| compound | symmetry | method | remark | result |
|---|---|---|---|---|
| Sc<sub>4</sub>FeCo | P4/mmm | DFT-r2SCAN | - | cell volume (6 atoms) 116.5 Å³ |
| SiGe<sub>3</sub>O<sub>8</sub> | Immm | PET-OMAD-S (machine-learned potential) | - | unit cell volume 216.4 Å³; number of formula units Z 2 |
| iron phosphate-II | - | DFT-PBE | not the ground state | cell volume V 272.1 Å³; number of formula units Z 4 |
| La<sub>3</sub>TiAs<sub>5</sub> | P6<sub>3</sub>/mcm | DFT-r2SCAN | - | cell volume (Z = 2) 420.8 Å³; volume per atom 23.38 Å³ |
| Cu<sub>6</sub>ZnSn | P4/mmm | DFT-r2SCAN | - | unit-cell volume 116.8 Å³; number of atoms in the cell 8; volume per atom 14.60 Å³ |
| NbPtNi2Al4 | R3m | DFT-HSE06 | - | unit cell volume (hexagonal axes, Z = 3) 330.8 Å³; volume per atom 13.78 Å³ |
| GdNiZnGa3 | Pmma | r2SCAN+rVV10 | - | unit-cell volume (12 atoms) 196.4 Å³; volume per atom 16.37 Å³ |
| La<sub>2</sub>Au<sub>6</sub>Si | P-3m1 | DFT-r2SCAN | - | unit-cell volume 192.2 Å³; number of atoms in the cell 9 |
| Zr2Co3Sn | P63/mmc | DFT-r2SCAN | - | cell volume V (Z = 2) 192.7 Å³ |
| BaMgYTaO<sub>6</sub> | F-43m | DFT-PBEsol | - | cell volume V (Z = 4) 503.5 Å³ |
| HfTiCoRh | F-43m | DFT-r2SCAN | - | unit cell volume (16 atoms) 247.8 Å³ |
| NbIn<sub>2</sub> | P4/mmm | TM | - | unit cell volume 63.42 Å³; number of formula units Z 1 |
| Al<sub>5</sub>B<sub>2</sub>As<sub>7</sub> | R3m | PET-OMAD-S (machine-learned potential) | - | cell volume (hexagonal axes) 851.2 Å³; number of atoms in the cell 42 |
| Ti<sub>3</sub>Ir<sub>2</sub>Si<sub>3</sub> | Cmcm | DFT-r2SCAN | - | volume of the unit cell 474.2 Å³; number of formula units Z 4 |
| K3Ca2SbO6 | Fddd | MACE-MPA-0+D3(BJ) (machine-learned potential) | - | unit cell volume (Z = 8) 1438 Å³ |
| MnTaO<sub>4</sub> | C2/m | DFT-PBEsol | - | cell volume 302.3 Å³; number of formula units Z 4 |
| SrPdAg<sub>4</sub> | P-6m2 | DFT-r2SCAN | - | conventional cell volume (Z = 1) 124.9 Å³ |
| Li2InSn | Pmmn | DFT-r2SCAN | - | volume of the unit cell 159.7 Å³; number of atoms in the cell 8 |
| YScTaNbO<sub>8</sub> | P2 | DFT-PBEsol | - | cell volume V 143.6 Å³; number of formula units Z 1; volume per atom 11.97 Å³ |
| K<sub>2</sub>ZnSn | P6<sub>3</sub>/mmc | r2SCAN+rVV10 | - | volume of the conventional unit cell (8 atoms) 260.9 Å³; volume per atom 32.61 Å³ |
| U<sub>2</sub>Ru<sub>3</sub>Al | P6<sub>3</sub>/mmc | SevenNet-0 (machine-learned potential) | doubtful: it relaxed to a cell whose proportions differ from the given one's by over 8% | unit cell volume 212.4 Å³; number of formula units Z 2; volume per atom 17.70 Å³ |
| ZrNiSi<sub>2</sub> | Pmn2<sub>1</sub> | MACE-MPA-0 (machine-learned potential) | - | cell volume V 114.3 Å³; number of atoms in the cell 8 |
| 1T-FeCl2 | P-3m1 | rev-vdW-DF2 | - | cell volume (3 atoms) 60.75 Å³; volume per atom 20.25 Å³ |
| In<sub>3</sub>P<sub>2</sub>As | Imm2 | DFT-PBEsol | - | cell volume V 315.5 Å³; number of formula units Z 2 |
| ScGaB2N4 | Cmmm | DFT (LDA) | - | cell volume 131.0 Å³; number of formula units Z 2 |
| Sc<sub>5</sub>Sb<sub>4</sub>S | I4/mmm | r2SCAN+D3(BJ)-ATM | - | cell volume 472.4 Å³; number of atoms in the cell 20; volume per atom 23.62 Å³ |
| Pm31YbN31S | P-1 | HSEsol | - | volume of the unit cell 1041 Å³; number of formula units Z 1; volume per atom 16.26 Å³ |
| CsBaF<sub>3</sub> | Pnma | DFT-r2SCAN | - | cell volume 492.8 Å³; number of atoms in the cell 20; volume per atom 24.64 Å³ |
| HgAs<sub>2</sub>O<sub>6</sub> | P-31m | DFT (LDA) | - | volume of the conventional unit cell 101.2 Å³; number of formula units Z 1 |
| Si2CGe | Cm | DFT-PBEsol | - | cell volume 240.8 Å³; number of formula units Z 4; volume per atom 15.05 Å³ |
| CeNi<sub>2</sub>Ge<sub>2</sub> | I4/mmm | DFT-PBEsol | - | unit cell volume (10 atoms) 160.3 Å³; volume per atom 16.03 Å³ |
| Mg<sub>3</sub>HgZnS<sub>5</sub> | R3m | DFT-PBEsol | - | cell volume V (hexagonal axes) 672.6 Å³; number of formula units Z 3 |